First-principles data

At the r2SCAN+rVV10 level, MgCdTe2 in P-4m2, #115 shows a bulk modulus B0 of 40 GPa.
According to r²SCAN, Ti3Pd2Pt in P4/mmm has a bulk modulus B0 of 179 GPa.
At the r²SCAN level, Au2SbTe in R-3m, #166 shows a bulk modulus B0 of 90 GPa.
According to r²SCAN, Hf4MoGe3 in I4/mcm, #140 has a bulk modulus B0 of 159 GPa.
At the r²SCAN level, CsScHf3N5 in R3m, #160 shows a bulk modulus B0 of 162 GPa.
At the r²SCAN level, YbPtSn in P-62m, #189 shows a bulk modulus B0 of 101 GPa.
At the PET-OMat-S (machine-learned potential) level, Cd4HgS3Te2 in R3m, #160 shows a bulk modulus B0 of 42 GPa.
According to r²SCAN, SrPtGa6 in P4/mmm, #123 has a bulk modulus B0 of 78 GPa.
According to r²SCAN, Ba2Ag2In in Immm, #71 has a bulk modulus B0 of 33 GPa.
At the r²SCAN level, Hf2CS2 in P-3m1, #164 shows a bulk modulus B0 of 44 GPa.
According to SevenNet-0 (machine-learned potential), CrFe4Rh in F-43m has a bulk modulus B0 of 155 GPa.
At the r²SCAN level, La3Ir2Pt2Ge4 in Immm shows a bulk modulus B0 of 128 GPa.